First-principles data

Compound & Space group & Functional & Cohesive energy with SOC [eV atom⁻¹] \\
\hline
Sc3Hf5 & Pmm2 & DFT (r2SCAN) & 5.26 \\
IrSCl & P3m1, no. 156 & r²SCAN+rVV10 & 4.30 \\
NaHf2N3 & Cmcm & DFT (r2SCAN) & 6.14 \\
Y$_{2}$IrO$_{6}$ & P4$_{2}$/mnm, no. 136 & DFT (r2SCAN) & 5.95 \\
CaPtIrO$_{6}$ & P$\bar{3}$1c, no. 163 & DFT (r2SCAN) & 4.74 \\
K$_{3}$WS$_{4}$ & Pnma, no. 62 & r²SCAN+rVV10 & 4.03 \\
KNaWO$_{2}$F$_{4}$ & P4/nmm, no. 129 & DFT (r2SCAN) & 4.78 \\
KIrF6 & R-3 & DFT (r2SCAN) & 3.73 \\